With DFT (r2SCAN), we obtain for MgNi6Al5 (space group Immm) an absorption cross section per unit volume of a small sphere in water from 400 to 700 nm of 21 μm²/μm³ and an absorption cross section per unit volume of a small sphere in water from 700 to 1350 nm of 8.9 μm²/μm³.

Calculations on ZrTe (space group P-6m2, #187) with DFT (r2SCAN) yield an absorption cross section per unit volume of a small sphere in water from 400 to 700 nm of 13 μm²/μm³ and an absorption cross section per unit volume of a small sphere in water from 700 to 1350 nm of 4.3 μm²/μm³.

With DFT (r2SCAN), we obtain for AgAu2Sn8 (space group C2/m, #12) an absorption cross section per unit volume of a small sphere in water from 400 to 700 nm of 7.6 μm²/μm³ and an absorption cross section per unit volume of a small sphere in water from 700 to 1350 nm of 2.0 μm²/μm³.

Calculations on La6ZnGa5 (space group Immm) with DFT (r2SCAN) yield an absorption cross section per unit volume of a small sphere in water from 400 to 700 nm of 16 μm²/μm³ and an absorption cross section per unit volume of a small sphere in water from 700 to 1350 nm of 3.6 μm²/μm³.

Calculations on Sc2WSi2 (space group P4/mbm, #127) with DFT (r2SCAN) yield an absorption cross section per unit volume of a small sphere in water from 400 to 700 nm of 13 μm²/μm³ and an absorption cross section per unit volume of a small sphere in water from 700 to 1350 nm of 6.3 μm²/μm³.

With DFT (r2SCAN), we obtain for Hf4NbPd3 (space group P4/mmm, #123) an absorption cross section per unit volume of a small sphere in water from 400 to 700 nm of 25 μm²/μm³ and an absorption cross section per unit volume of a small sphere in water from 700 to 1350 nm of 4.0 μm²/μm³.

With DFT (r2SCAN), we obtain for MnPd6Pt (space group Fm-3m, #225) an absorption cross section per unit volume of a small sphere in water from 400 to 700 nm of 18 μm²/μm³ and an absorption cross section per unit volume of a small sphere in water from 700 to 1350 nm of 3.1 μm²/μm³.

Calculations on La3Ag2Ga3 (space group Cmcm, #63) with DFT (r2SCAN) yield an absorption cross section per unit volume of a small sphere in water from 400 to 700 nm of 21 μm²/μm³ and an absorption cross section per unit volume of a small sphere in water from 700 to 1350 nm of 6.0 μm²/μm³.

Calculations on CaAg2Al2 (space group I4/mmm, #139) with DFT (r2SCAN) yield an absorption cross section per unit volume of a small sphere in water from 400 to 700 nm of 26 μm²/μm³ and an absorption cross section per unit volume of a small sphere in water from 700 to 1350 nm of 3.5 μm²/μm³.

With r2SCAN+rVV10, we obtain for Y5CuTe4 (space group I4/m, #87) an absorption cross section per unit volume of a small sphere in water from 400 to 700 nm of 17 μm²/μm³ and an absorption cross section per unit volume of a small sphere in water from 700 to 1350 nm of 11 μm²/μm³.

With DFT (r2SCAN), we obtain for Ti5Al2C2N (space group R-3m, #166) an absorption cross section per unit volume of a small sphere in water from 400 to 700 nm of 13 μm²/μm³ and an absorption cross section per unit volume of a small sphere in water from 700 to 1350 nm of 5.5 μm²/μm³.

Calculations on ScInSn (space group Cmcm, #63) with DFT (r2SCAN) yield an absorption cross section per unit volume of a small sphere in water from 400 to 700 nm of 13 μm²/μm³ and an absorption cross section per unit volume of a small sphere in water from 700 to 1350 nm of 4.7 μm²/μm³.